DFT results

We ran r2SCAN+rVV10 on AlGa2AsSe3 (Cm) and found that its unit cell volume (14 atoms) is 337.5 Å³ and its volume per atom is 24.11 Å³. When Bi4Ag3CaBa2 (P-4m2) is calculated with r2SCAN+rVV10, the unit cell volume (10 atoms) is 306.4 Å³. We ran r2SCAN on CuH2F4 (P21/c) and found that its unit cell volume is 135.8 Å³ and its number of atoms in the cell is 14. When InKIBr2 (P1) is calculated with PET-OMAD-S+D3(BJ) (machine-learned potential), the unit cell volume is 350.5 Å³ and the number of formula units Z is 2. When CdZnBi4 (F222) is calculated with PET-OMat-S (machine-learned potential), the unit cell volume is 813.8 Å³ and the number of atoms in the cell is 24. We ran r2SCAN+rVV10 on Pd5Te3 (Cmcm) and found that its unit cell volume is 601.9 Å³ and its number of formula units Z is 4. We ran r2SCAN on Ca2SrBa (Cm) and found that its unit cell volume is 412.9 Å³ and its number of formula units Z is 2. When chalcostibite CuSbS2 (Pnma) is calculated with optB88-vdW, the unit cell volume (16 atoms) is 345.5 Å³. We ran PET-OMat-S (machine-learned potential) on L12 Cu3Pt and found that its unit cell volume is 51.35 Å³ and its number of formula units Z is 1. We ran HSE06 on HfAl2MgO6 (R3) and found that its unit cell volume (hexagonal axes) is 289.8 Å³, its number of atoms in the cell is 30 and its volume per atom is 9.660 Å³. When MgAu2SiS4 (Pmn21) is calculated with PBE+D3(BJ), the unit cell volume is 333.0 Å³ and the number of atoms in the cell is 16. We ran r2SCAN+SOC on AlW3Mo4 (Pmmm) and found that its unit cell volume is 124.9 Å³ and its number of formula units Z is 1.